* CaCuAgIn (F-43m): MS1 unit cell volume (Z = 4) 320.9 Å³, volume per atom 20.06 Å³
* Hf3FeRu2 (P4/mmm): r2SCAN meta-GGA volume of the unit cell 98.58 Å³, number of atoms in the cell 6
* La5Si (Cmmm, no. 65): r2SCAN+D3(BJ)-ATM cell volume V (Z = 2) 371.7 Å³
* GaNiTi4C2 (P-6m2, no. 187): MACE-MPA-0 (machine-learned potential) unit-cell volume (8 atoms) 104.3 Å³
* Rh3Si2 (P-3m1): DFT (PBEsol) unit-cell volume 69.11 Å³, number of atoms in the cell 5
* AlGa2NAs2 (P3m1, no. 156): PET-MAD-S 1.6 (machine-learned potential) volume of the conventional unit cell (Z = 1) 110.5 Å³, volume per atom 18.41 Å³
* Cd2OSe (Cmc2_1, no. 36): DFT (PBEsol) conventional cell volume 318.8 Å³, number of atoms in the cell 16
* Cu2ZnSiS4 (Ama2): DFT (PBEsol) unit cell volume 562.9 Å³, number of formula units Z 4